Simulation summary

BiLa4TeSe2 [#10] by r²SCAN+rVV10 → calculated energy band gap 0.00 eV
Pt6RuNi5 [#71] by r²SCAN → magnetization 0.58 T, DOS spin polarization at E_F -37 %
Zr4YO9 [#1] by r²SCAN → energy above the ground-state hull 83 meV/atom, cohesive energy (E_coh) 7.39 eV/atom, calculated density 5.77 g/cm^3
ordered BeCdSe1.5S0.5 [#8], on the lattice of Be2Zn2Se3S by r²SCAN → lowest q = 0 optical phonon frequency ν_opt (minus sign if imaginary) 26.53 1/cm, ⟨ε_∞⟩ 6.101, static refractive index n(0) averaged over directions 2.470
Pd13As2 [#2] by r²SCAN → As-site V_zz -4.30 ×10²¹ V/m², As quadrupolar asymmetry parameter η_Q 0.46, unsigned quadrupole coupling constant (QCC) of As 32.3 MHz, highest As NQR frequency 16.7 MHz
Ti3V2Ga3 [P63/mcm] by r²SCAN → d_NN(V–V) 2.54 angstrom, minimum Ti–Ga interatomic distance 2.61 angstrom
BaPb2(CO3)2F2 [R-3m] by r²SCAN+rVV10 → 2p-projected electron count per C site in the occupied bands 1.4, centre of gravity of the occupied C 2p states with respect to the top of the valence band -5.84 eV, 2p-projected electron count per O site in the occupied bands 4.8, centre of gravity of the occupied O 2p states with respect to the top of the valence band -3.14 eV, 2p-projected electron count per F site in the occupied bands 5.7, centre of gravity of the occupied F 2p states with respect to the top of the valence band -2.56 eV
CdV3N2 [#194] by r²SCAN → average DOS within approximately ±0.4 eV of the Fermi level 0.645 states/eV per atom
IrRuScSi [#216] by r²SCAN → mean atoms-in-molecules (AIM) charge on Sc 1.52 e, mean atoms-in-molecules (AIM) charge on Ru -0.64 e, mean atoms-in-molecules (AIM) charge on Ir -1.37 e, mean atoms-in-molecules (AIM) charge on Si 0.48 e
Al4Cu2Y [#62] by r²SCAN → mean atoms-in-molecules (AIM) charge on Y 1.49 e, mean atoms-in-molecules (AIM) charge on Cu -2.54 e, mean atoms-in-molecules (AIM) charge on Al 0.90 e
tetragonal BiOBr [#129] by LDA → maximum phonon frequency at Γ with the non-analytical term correction 517 1/cm
C15H18F2O4 [#4] by r²SCAN+rVV10 → 2p-projected electron count per C site in the occupied bands 2.8, centre of gravity of the occupied C 2p states with respect to the top of the valence band -4.67 eV, 1s-projected electron count per H site in the occupied bands 0.7, centre of gravity of the occupied H 1s states with respect to the top of the valence band -5.09 eV, 2p-projected electron count per O site in the occupied bands 4.6, centre of gravity of the occupied O 2p states with respect to the top of the valence band -3.74 eV